First-principles data

compound & space group & theory & result \\
\hline
Cl6Pb2Pd & P2_1/c, monoclinic & r²SCAN and r²SCAN+rVV10 & highest polar LO phonon frequency 332 cm^-1 \\
Au3Pd4 & Immm, orthorhombic & r2SCAN & real part of the dielectric function at 633 nm -9.4; dielectric loss factor ε″ at 633 nm wavelength 17 \\